Simulation summary

Calculations on MgSnSeO6 in P312 with r2SCAN+D3(BJ) yield a lowest optical phonon frequency at Γ (imaginary shown as negative) of 119.9 1/cm, a relative permittivity εr (electronic contribution, averaged over directions) of 3.596, a long-wavelength index of refraction (isotropic average) of 1.896 and a ne − no of -0.194.

With HSEsol, we obtain for indium(I) selenide (In2Se) in P-3m1 (-1.5% biaxial strain in the (11-20) plane, other dimensions held) a lowest optical phonon frequency at Γ (imaginary shown as negative) of 87.32 1/cm.

With DFT (r2SCAN), we obtain for ZrMn2 in I4/mmm a lowest optical phonon frequency at Γ (imaginary shown as negative) of 144.0 1/cm.

With DFT-PBEsol, we obtain for quicklime (CaO) (+3% uniaxial strain along [110]) a lowest optical phonon frequency at Γ (imaginary shown as negative) of 243.3 1/cm.

Calculations on La2PtO2 in I4/mmm with DFT-PBEsol yield a lowest optical phonon frequency at Γ (imaginary shown as negative) of 42.70 1/cm.

Calculations on Zr5Al in Cmmm with DFT-PBEsol yield a lowest optical phonon frequency at Γ (imaginary shown as negative) of 91.38 1/cm.

With DFT-PBEsol, we obtain for TiIr2Al in Fm-3m (on the lattice of TiCo2Al) a lowest optical phonon frequency at Γ (imaginary shown as negative) of 151.6 1/cm.

Calculations on WVN in P3m1 with hybrid DFT (HSE06) yield a lowest optical phonon frequency at Γ (imaginary shown as negative) of 164.5 1/cm.

With DFT (r2SCAN), we obtain for B3N2Sb in P3m1 a lowest optical phonon frequency at Γ (imaginary shown as negative) of 97.38 1/cm.

Calculations on CdZn3S4 in P-4m2 (on the lattice of CdZn3Se4) with DFT-PBEsol yield a lowest optical phonon frequency at Γ (imaginary shown as negative) of 58.71 1/cm.

Calculations on MgZnAl in I4mm with HSE12s yield a lowest optical phonon frequency at Γ (imaginary shown as negative) of 125.3 1/cm.

With DFT (r2SCAN), we obtain for InAl3PAs3 in Pmm2 (at 4 GPa) a lowest optical phonon frequency at Γ (imaginary shown as negative) of 57.78 1/cm, a relative permittivity εr (electronic contribution, averaged over directions) of 8.492 and a long-wavelength index of refraction (isotropic average) of 2.914.